DFT results

## Pd8AgBi2 in Immm
r2SCAN results
B_0: 138 GPa

## MnGaO3F in Imma
r²SCAN+U+rVV10 results
B_0: 214 GPa

## TiCoS2 in P-31m
PBEsol results
remark: doubtful
B_0: 106 GPa

## SnVO4 in Cmmm
r2SCAN results
B_0: 234 GPa

## CsBiSTe in R3m
PBEsol0+SOC results
B_0: 34 GPa

## PuSi3 in Pm-3m
HISS results
remark: not the ground state; doubtful
B_0: 101 GPa

## Sc3PTe2 in C2/c
MACE-MPA-0 (machine-learned potential) results
B_0: 66 GPa

## Ta4WGa3C in P6322
r2SCAN results
B_0: 219 GPa

## Zr3Pt3ZnAl2 in Amm2
r2SCAN results
B_0: 165 GPa

## C6H10N2S2 in C2/c
r²SCAN+rVV10 results
B_0: 14 GPa

## Ag3SiF7 in Cm
r2SCAN results
B_0: 42 GPa

## D022 TaPt3 in I4/mmm
MACE-MPA-0 (machine-learned potential) results
B_0: 297 GPa